First-principles data

Calculations on triclinic CaMo<sub>2</sub>O<sub>5</sub>(SeO<sub>3</sub>)<sub>2</sub> in No. 2 with r2SCAN+rVV10 yield a hole mass 19° off the ab-plane normal of 2.1 m₀, an effective hole mass along a direction 20 degrees from the crystallographic b axis of 2.8 m₀ and a hole effective mass at 8° from the normal to the bc plane of 7.7 m₀.

Calculations on trigonal Sc<sub>3</sub>ZrC<sub>2</sub>S<sub>2</sub> in No. 156 with r2SCAN meta-GGA yield an elastic stiffness constant C<sub>11</sub> of 282 GPa, an elastic stiffness constant C<sub>12</sub> of 74.6 GPa, an elastic stiffness constant C<sub>13</sub> of 71.1 GPa, an elastic stiffness constant C<sub>33</sub> of 288 GPa, an elastic stiffness constant C<sub>44</sub> of 103 GPa and an elastic stiffness constant C<sub>14</sub> of -3.2 GPa.